Computed values

Crystal & Space group & Theory & Result \\
\hline
tetragonal Hf2MoSi2 & P4/mbm & the Boltzmann equation for a metal (on r2SCAN's electron-phonon coupling, with PBEsol's spin-orbit correction) & r2SCAN electron mean free path at 300 K, including any spin-orbit correction 7.5 nm; resistivity due to phonon scattering at 300 K, calculated with the r2SCAN functional and any correction for spin-orbit interaction 51.17 uOhm cm; r2SCAN resistivity of a square wire of width 8 nm at 300 K, including any spin-orbit correction 88.2 uOhm cm; Drude momentum relaxation time of electrons at 300 K in r2SCAN, with any spin-orbit coupling correction included 17.6 fs; resistivity anisotropy ρ_max/ρ_min 1.12; phonon-limited resistivity along the most conductive direction at 300 K 49.30 uOhm cm \\
trigonal Zr3C2N & P-3m1 & phonons alone in r2SCAN, at 300 K & r2SCAN electron mean free path at 300 K, including any spin-orbit correction 14.0 nm; resistivity due to phonon scattering at 300 K, calculated with the r2SCAN functional and any correction for spin-orbit interaction 12.21 uOhm cm \\
tetragonal ZrIn & P4/mmm & phonons alone in r2SCAN, at 300 K & r2SCAN electron mean free path at 300 K, including any spin-orbit correction 8.8 nm; resistivity due to phonon scattering at 300 K, calculated with the r2SCAN functional and any correction for spin-orbit interaction 14.90 uOhm cm \\
Nb4CoSi & P4/mcc & phonons alone in r2SCAN, at 300 K & r2SCAN electron mean free path at 300 K, including any spin-orbit correction 1.8 nm; resistivity due to phonon scattering at 300 K, calculated with the r2SCAN functional and any correction for spin-orbit interaction 103.35 uOhm cm \\
Zr5N6 & C2/m & phonons alone in r2SCAN, at 300 K & r2SCAN electron mean free path at 300 K, including any spin-orbit correction 3.9 nm; resistivity due to electron-phonon scattering at 300 K 42.56 uOhm cm \\
tetragonal SrCaCd & P4/nmm & phonons alone in r2SCAN, at 300 K & r2SCAN electron mean free path at 300 K, including any spin-orbit correction 9.3 nm; resistivity due to phonon scattering at 300 K, calculated with the r2SCAN functional and any correction for spin-orbit interaction 21.07 uOhm cm \\
trigonal KBa2Nb3O9 & P-3m1 & phonons alone in r2SCAN, at 300 K & r2SCAN electron mean free path at 300 K, including any spin-orbit correction 15.4 nm; resistivity due to phonon scattering at 300 K, calculated with the r2SCAN functional and any correction for spin-orbit interaction 14.35 uOhm cm \\
monoclinic Ta6Mo & C2/m & the Boltzmann equation for a metal (on r2SCAN's electron-phonon coupling, with PBEsol's spin-orbit correction) & r2SCAN electron mean free path at 300 K, including any spin-orbit correction 3.5 nm; resistivity due to electron-phonon scattering at 300 K 22.24 uOhm cm; r2SCAN resistivity of a square wire of width 8 nm at 300 K, including any spin-orbit correction 20.3 uOhm cm; Drude momentum relaxation time of electrons at 300 K in r2SCAN, with any spin-orbit coupling correction included 5.9 fs; resistivity along the most resistive direction divided by that along the least resistive (r²SCAN, any spin-orbit correction included) 2.23; r2SCAN electron-phonon resistivity at 300 K in the lowest-resistivity direction, including any SOC correction 15.37 uOhm cm \\
monoclinic Sr2AgAl3 & Cm & phonons alone in r2SCAN, at 300 K & r2SCAN electron mean free path at 300 K, including any spin-orbit correction 5.1 nm; resistivity due to electron-phonon scattering at 300 K 48.78 uOhm cm \\